First-principles data

Calculations on Y4Hf3ZrP4 in C2/m with r2SCAN yield a volume of the conventional unit cell of 496.4 Å³, a number of atoms in the cell of 24 and a volume per atom of 20.68 Å³.

Calculations on Au (gold) with PET-MAD-S 1.6 (machine-learned potential) yield a volume of the conventional unit cell (4 atoms) of 71.27 Å³ and a volume per atom of 17.82 Å³.